At the r2SCAN level, Hf2Ta2C3 (space group C2/m) shows a states at Fermi level with spin-orbit coupling of 0.30 per eV per atom and a cohesive energy with spin-orbit coupling of 8.01 eV/atom.

According to r2SCAN, Zr5Pb3Se (space group P63/mcm) has a states at Fermi level with spin-orbit coupling of 0.36 per eV per atom.

According to r2SCAN, Fe2IrB (space group Cmcm) has a states at Fermi level with spin-orbit coupling of 0.47 per eV per atom and a cohesive energy with spin-orbit coupling of 5.63 eV/atom.

According to r2SCAN, MnPd3Au12 (space group P4/mmm) has a states at Fermi level with spin-orbit coupling of 0.35 per eV per atom.

According to r2SCAN, Au4In2Bi (space group C2/c) has a states at Fermi level with spin-orbit coupling of 0.37 per eV per atom.

According to r2SCAN, Ca2Pt7ZnP3 (space group I-4m2) has a states at Fermi level with spin-orbit coupling of 0.28 per eV per atom and a cohesive energy with spin-orbit coupling of 4.89 eV/atom.

At the r2SCAN level, ScHf2Si2 (space group P4/mbm) shows a states at Fermi level with spin-orbit coupling of 0.70 per eV per atom and a cohesive energy with spin-orbit coupling of 5.85 eV/atom.

At the r2SCAN level, TaMoSi (space group P-62m) shows a states at Fermi level with spin-orbit coupling of 0.31 per eV per atom.

At the r2SCAN level, TlAg2CaF8 (space group P2/m) shows a states at Fermi level with spin-orbit coupling of 0.31 per eV per atom.

According to r2SCAN, Ti2TaZnC (space group P4/mmm) has a states at Fermi level with spin-orbit coupling of 0.68 per eV per atom and a cohesive energy with spin-orbit coupling of 5.60 eV/atom.

At the r2SCAN level, Pt2PdGa (space group Fmmm) shows a states at Fermi level with spin-orbit coupling of 0.60 per eV per atom.

According to r2SCAN, TiIr4Zn2Sn (space group P4/mmm) has a states at Fermi level with spin-orbit coupling of 0.26 per eV per atom.

According to r2SCAN, Zr2TaC3 (space group Pnma) has a states at Fermi level with spin-orbit coupling of 0.23 per eV per atom and a cohesive energy with spin-orbit coupling of 7.84 eV/atom.

At the r2SCAN level, Sc3Ir3Ge2B (space group P-62m) shows a states at Fermi level with spin-orbit coupling of 0.32 per eV per atom.

According to r2SCAN+rVV10, Sr3BiS4 (space group I4/mmm) has a states at Fermi level with spin-orbit coupling of 0.10 per eV per atom.

According to r2SCAN, HfTiMnCo (space group P4mm) has a states at Fermi level with spin-orbit coupling of 0.29 per eV per atom and a cohesive energy with spin-orbit coupling of 4.86 eV/atom.

At the r2SCAN level, YPt2Cu2 (space group I4/mmm) shows a states at Fermi level with spin-orbit coupling of 0.31 per eV per atom and a cohesive energy with spin-orbit coupling of 5.04 eV/atom.

According to r2SCAN, Y3Ta2N6 (space group I4/mmm) has a states at Fermi level with spin-orbit coupling of 0.11 per eV per atom and a cohesive energy with spin-orbit coupling of 6.69 eV/atom.

According to r2SCAN, CaU3P4 (space group Cmmm) has a states at Fermi level with spin-orbit coupling of 0.85 per eV per atom.

According to r2SCAN+rVV10, TaWTe4 (space group Cm) has a states at Fermi level with spin-orbit coupling of 0.37 per eV per atom.

At the r2SCAN level, Hf2CuAs4 (space group P-4m2) shows a states at Fermi level with spin-orbit coupling of 0.17 per eV per atom.

At the r2SCAN level, ordered Ta1.5Nb0.5GaB (space group P3m1) shows a states at Fermi level with spin-orbit coupling of 0.23 per eV per atom.

According to r2SCAN, Ca2EuIrO6 (space group R-3) has a states at Fermi level with spin-orbit coupling of 0.30 per eV per atom.

According to r2SCAN, Na6IF12 (space group R-3) has a states at Fermi level with spin-orbit coupling of 0.27 per eV per atom.

According to r2SCAN, Sr2PtGa3Al4 (space group P-4m2) has a states at Fermi level with spin-orbit coupling of 0.31 per eV per atom.

At the r2SCAN level, Hf3Rh2Al3 (space group P-62m) shows a states at Fermi level with spin-orbit coupling of 0.40 per eV per atom and a cohesive energy with spin-orbit coupling of 5.62 eV/atom.

At the r2SCAN level, Mg2Ag2Au3 (space group C2/m) shows a states at Fermi level with spin-orbit coupling of 0.24 per eV per atom.

According to r2SCAN, BaAu2GaGe (space group I-4m2) has a states at Fermi level with spin-orbit coupling of 0.44 per eV per atom.

According to r2SCAN, LaIrBN (space group P4/nmm) has a states at Fermi level with spin-orbit coupling of 0.20 per eV per atom and a cohesive energy with spin-orbit coupling of 6.54 eV/atom.

At the r2SCAN level, Ta4Pd (space group Fmmm) shows a states at Fermi level with spin-orbit coupling of 0.97 per eV per atom.

According to r2SCAN, MgIn3Sn (space group P2_1/c) has a states at Fermi level with spin-orbit coupling of 0.40 per eV per atom.

According to r2SCAN, Sr4InSn3 (space group Pmm2) has a states at Fermi level with spin-orbit coupling of 0.26 per eV per atom.